Computed values

## hexagonal perovskite RbMgH$_3$ (P6$_3$/mmc, no. 194), p-type carriers
r2SCAN with spin–orbit coupling results
Seebeck coefficient at 300 K (doping 1e+18 per cm³): 587 μV/K
Seebeck coefficient at 300 K (doping 1e+19 per cm³): 390 μV/K
Seebeck coefficient at 300 K (doping 1e+20 per cm³): 199 μV/K
Seebeck coefficient at 300 K (doping 1e+21 per cm³): 65 μV/K

## Br6 Ga1 Pa1 Rb1 (P$\bar{3}$1c, no. 163)
r2SCAN+rVV10 results
electrons per atom (filled shells, Rb 4p): 6.0
band centre from the valence band top (filled shells, Rb 4p): -11.26 eV
electrons per atom (filled shells, Ga 4s): 2.0
band centre from the valence band top (filled shells, Ga 4s): -3.92 eV
electrons per atom (filled shells, Ga 4p): 0.9
electrons per atom (filled shells, Pa 6d): 2.2

## Ag2 Hf1 K2 Te4 (C222, no. 21)
r2SCAN+rVV10 results
mean Bader charge (K): 0.83 e
mean Bader charge (Ag): 0.01 e
mean Bader charge (Hf): 1.71 e
mean Bader charge (Te): -0.85 e

## TaZnGaMg (I-4m2)
PBEsol+SOC results
density of states within about 0.2 eV of the Fermi level: 0.762 states/eV per atom
mean Fermi velocity: 3.144 10⁵ m/s

## Co1 Ni7 Si8 (P$\bar{1}$, no. 2)
r²SCAN results
remark: metallic, and in good metals electrons carry most of the heat
bulk over shear modulus: 2.01
longitudinal sound speed: 7.12 km/s
transverse sound speed: 3.90 km/s
mean sound speed: 4.35 km/s
Debye temperature: 568 K
minimum lattice thermal conductivity: 1.6 W/(m K)

## Sb(0001) on PbF2(111) (fluorite structure)
r2SCAN+rVV10 results
remark: this method failed a lab check: a work of adhesion's change between two substrates
work of separation: 0.250 J/m²
work of adhesion (at most twice the metal's surface energy): 0.253 J/m²

## Au3 Pd4 Sn1 (I4/mmm, no. 139)
r²SCAN results
interband ε2 (0.5 eV): 54
interband ε2 (0.75 eV): 36
interband ε2 (1 eV): 36
interband ε2 (1.25 eV): 29
interband ε2 (1.5 eV): 20
interband ε2 (2 eV): 17

## Au4 Si1 (I$\bar{4}$2m, no. 121), (110)-oriented surface, t$_{film}$ = 12.0 Å
r²SCAN results
surface energy: 0.93 J/m2

## Ca1 F8 Na2 Pa1 (I$\bar{4}$m2, no. 119)
r2SCAN shifted to the HSE06 gap results
refractive index at long wavelengths: 1.46
electronic permittivity: 2.14
refractive index at 589 nm: 1.47
birefringence at long wavelengths: 0.014
birefringence at 589 nm: 0.016
Abbe number: 90

## Ge1 K4 Se4 (P$\bar{4}$3n, no. 218), V$_{Se}$ defect, on the 24i (0.1, 0.35, 0.61) site
r2SCAN+rVV10 with HSE06 band edges results
remark: further charges may be stable
zero phonon line (electron capture at charge +1): 2.11 eV
relaxation energy (electron capture at charge +1): 0.81 eV
mean phonon energy (electron capture at charge +1): 24 meV
lower bound on the Huang Rhys factor (electron capture at charge +1): 33.6
classical barrier to nonradiative capture (electron capture at charge +1): 0.52 eV
emission peak if radiative (electron capture at charge +1): 1.30 eV

## Ge2 La1 Ta1 V1 (I$\bar{4}$m2, no. 119)
r²SCAN results
electrons per atom (filled shells, La 5d): 2.2
band centre from the Fermi level (filled shells, La 5d): -2.58 eV
electrons per atom (filled shells, La 4f): 0.2
band centre from the Fermi level (filled shells, La 4f): -1.65 eV
electrons per atom (filled shells, Ta 5d): 4.1
band centre from the Fermi level (filled shells, Ta 5d): -1.87 eV

## 2H-MoS2 (P63/mmc), Cl on S's site next to Se on S's site
HSE06 results
remark: Cl_S–Se_S(0) has its parts in two layers
binding energy (positive if they attract) (Cl_S(0) + Se_S(0) → Cl_S–Se_S(0)): -0.01 eV

## As4 Cd1 Ge1 In2 (I$\bar{4}$2m, no. 121)
HSE06 with spin–orbit coupling results
undoped conductivity over relaxation time (a, 300 K): 0.00014 ×10¹⁸ per Ω m s
undoped conductivity over relaxation time (a, 600 K): 0.033 ×10¹⁸ per Ω m s
undoped conductivity over relaxation time (a, 900 K): 0.25 ×10¹⁸ per Ω m s
undoped conductivity over relaxation time (c, 300 K): 0.00017 ×10¹⁸ per Ω m s
undoped conductivity over relaxation time (c, 600 K): 0.037 ×10¹⁸ per Ω m s
undoped conductivity over relaxation time (c, 900 K): 0.28 ×10¹⁸ per Ω m s

## cubic LiAlSi (110)/tetragonal HfSiO$_4$ (100) junction
r2SCAN+rVV10 with HSE06 band edges results
valence offset (film less substrate): 5.08 eV
conduction offset (film less substrate): -1.74 eV

## Al3 B2 N4 Sb1 (R3m, no. 160)
MACE-MPA-0 (machine-learned potential) results
elastic constant C11: 324.2 GPa
elastic constant C12: 188.6 GPa
elastic constant C13: 11.70 GPa
elastic constant C33: 104.6 GPa
elastic constant C44: -35.72 GPa

## hexagonal Sb2Te (P-3m1), +1.6% uniaxial strain along [1-100]
TM results
density of states within about 0.2 eV of the Fermi level: 0.071 states/eV per atom

## C$_6$H$_4$BrNO$_3$ (P2$_1$/c, no. 14)
r2SCAN+rVV10 results
electron mass (at 22° from the normal to the bc plane): 1.3 m_e
electron mass (along b): 6.3 m_e
electron mass (at 8° from [10−1]): 22 m_e

## Fe2 Sc3 Zr2 (C2/m, no. 12)
r²SCAN results
largest spin moment within a sphere: 1.97 μB

## Fe1 Ni1 P1 (P$\bar{6}$2m, no. 189)
r²SCAN results
bulk modulus: 170 GPa

## Ba1 Ni1 O5 Tm2 (Pnma, no. 62)
r2SCAN+U results
remark: 4f levels left out; 4f moments left out
gap slope with pressure: -12.9 meV/GPa
computed gap slope with log volume: 1.92 eV
computed least direct gap slope with log volume: 1.92 eV
log moment slope with log volume: 0.03
hydrostatic bulk modulus: 149 GPa

## cubic TiIr$_3$ (110)/hexagonal AuSn (0001)
r2SCAN+rVV10 results
work of separation: 3.37 J/m²
shortest distance across: 2.59 Å
contact potential: 0.422 eV

## Ta2O5 (Cm), interstitial O
r2SCAN with HSE06 band edges results
remark: further charges may be stable
zero phonon line (electron capture at charge +2): 3.23 eV
relaxation energy (electron capture at charge +2): 1.36 eV
emission peak if radiative (electron capture at charge +2): 1.87 eV
emission width at 300 K (electron capture at charge +2): 0.88 eV

## LiSrSb (Pnma)
r2SCAN+rVV10 results
mean Bader basin volume (Li): 4.1 Å³
mean Bader basin volume (Sr): 21.2 Å³
mean Bader basin volume (Sb): 56.2 Å³

## amorphous As50Te40Se10
r2SCAN+rVV10 results
remark: a learned potential made the glass
density: 5.240 g/cm³
Young's modulus: 20.952 GPa
mean coordination: 2.543
mean bond length: 2.593 Å
formation energy: 0.093 eV/atom

## Li2SiO3 (Cmc21)
HSE06 results
net magnetic moment: 0.00 μB/atom

## C$_{15}$H$_{12}$F$_2$O$_2$ (P$\bar{1}$, no. 2)
r2SCAN+rVV10 shifted to the HSE06 gap results
refractive index at 589 nm (at 23° from a): 1.64
refractive index at 589 nm (at 21° from b): 1.82
refractive index at 589 nm (at 25° from c): 1.91

## Al2 Mn1 Te4 (I$\bar{4}$2m, no. 121)
r2SCAN+rVV10 results
vibrational free energy (50 K): 28 meV/atom
vibrational free energy (100 K): 22 meV/atom
vibrational free energy (200 K): -1 meV/atom
vibrational free energy (298 K): -36 meV/atom
vibrational free energy (600 K): -185 meV/atom
vibrational free energy (1000 K): -441 meV/atom

## Cs3CeSb2Te6 (C2/m)
r2SCAN+rVV10 results
net magnetic moment: 0.00 μB/atom

## ZnInGaO4 (R3m), P on O's site, site 3a at 0 0 0.1, in the growth that favours it most
r2SCAN with HSE06 band edges results
remark: further charges may be stable
formation energy with Fermi level at valence band top (charge -1): 7.68 eV

## Fe1 Mn1 Si2 Y2 (P$\bar{4}$m2, no. 115)
r²SCAN results
states at the Fermi level per eV per atom of its element (Y 4d): 0.83
states at the Fermi level per eV per atom of its element (Mn 3d): 0.50
states at the Fermi level per eV per atom of its element (Fe 3d): 0.67
states at the Fermi level per eV per atom of its element (Si 3p): 0.16

## diamond-cubic Si, interstitial Co (Co$_{i}$) diffusion, neutral charge state, unpaired electrons: 1
r²SCAN results
migration barrier (in all three dimensions): 0.25 eV

## H4 Rb2 Zn1 (Pnma, no. 62), Al$_{Zn}$ defect
DD-RSH-CAM results
transition level above valence band (+1/0): 5.18 eV
transition level below conduction band (+1/0): 1.69 eV
transition level above valence band (0/-1): 5.42 eV
transition level below conduction band (0/-1): 1.46 eV